Compound; Space group; System; Theory; Result; lab value
CeZrTaN3; P21/m; -; r2SCAN; "energy above the convex hull 2 meV/atom; atomization energy per atom 7.03 eV atom⁻¹; density of states at the Fermi energy 0.31 per eV per atom; unrenormalised electronic heat capacity coefficient 4.38 mJ/(mol K²); mass density 9.85 g cm⁻³; SOC-corrected formation energy -1.700 eV atom⁻¹"; -
Sc4Hf2Al3N3; C2/c; -; r2SCAN; "energy above the convex hull 119 meV/atom; atomization energy per atom 5.73 eV atom⁻¹; density of states at the Fermi energy 0.35 per eV per atom; unrenormalised electronic heat capacity coefficient 9.8 mJ/(mol K²); mass density 5.71 g cm⁻³; SOC-corrected formation energy -1.234 eV atom⁻¹"; -
CdS2O3·2H2O; P21/c; -; r2SCAN+rVV10; "vib. entropy (50 K) 24 J/(mol K); vib. entropy (100 K) 67 J/(mol K); vib. entropy (200 K) 148 J/(mol K); vib. entropy (298 K) 211 J/(mol K); vib. entropy (600 K) 354 J/(mol K); vib. entropy (1000 K) 478 J/(mol K)"; -
Ra2MgPtO6; Fm-3m; -; r2SCAN; "energy above the convex hull 11 meV/atom; atomization energy per atom 4.75 eV atom⁻¹; density of states at the Fermi energy 0.23 per eV per atom; unrenormalised electronic heat capacity coefficient 5.5 mJ/(mol K²); mass density 9.20 g cm⁻³; SOC-corrected formation energy -2.024 eV atom⁻¹"; -
Hf2Ir5Pt; Pbam; -; r2SCAN; "energy above the convex hull 0.0 meV/atom; atomization energy per atom 7.66 eV atom⁻¹; density of states at the Fermi energy 0.48 per eV per atom; unrenormalised electronic heat capacity coefficient 9.04 mJ/(mol K²); mass density 20.38 g cm⁻³; SOC-corrected formation energy -0.895 eV atom⁻¹"; -
CuAu-I-type Ga2SbAs; -; -; r2SCAN+rVV10; "mean atomic volume Vat (T = 300 K) 25.58 A^3/atom; density at 300 K 5.45 g cm⁻³; B_static 64 GPa; B(0 K) 63 GPa; B(300 K) 62 GPa; constant-pressure heat capacity at 300 K 94.4 J/(mol K)"; -
Co2Cu2Al; I4/mmm; -; PBEsol+DMFT; Sommerfeld parameter γ 27.815 mJ/(mol K²); -
VMoAl; Cmcm; -; r2SCAN; "atomization energy per atom 4.88 eV atom⁻¹; density of states at the Fermi energy 0.43 per eV per atom; unrenormalised electronic heat capacity coefficient 3.06 mJ/(mol K²); mass density 6.64 g cm⁻³"; -
Cs3Ag2ScF9; P-3m1; -; r2SCAN; "energy above the convex hull 16 meV/atom; atomization energy per atom 4.14 eV atom⁻¹; density of states at the Fermi energy 0.21 per eV per atom; unrenormalised electronic heat capacity coefficient 7.2 mJ/(mol K²); mass density 5.18 g cm⁻³"; -
Co3Ni(11-20) slab; R-3m; 4.9 Å film; PBEsol+DMFT; Sommerfeld parameter γ 97.04 mJ/(mol K²); -
Sc2Nb3Si3; Amm2; -; r2SCAN; "energy above the convex hull 25 meV/atom; atomization energy per atom 5.91 eV atom⁻¹; density of states at the Fermi energy 0.39 per eV per atom; unrenormalised electronic heat capacity coefficient 7.28 mJ/(mol K²); mass density 5.43 g cm⁻³"; -
rock-salt HfC; -; -; PBEsol, harmonic; "upper bound over lower bound of the lowest phononic bandgap from DFT-PBEsol (taken as 1 without a gap) 1.86; PBEsol zero-point energy 68.0 meV/atom; vibrational entropy at 298 K (PBEsol) 39.2 J/(mol K)"; standard entropy = 41.21 J/(mol K) (298 K)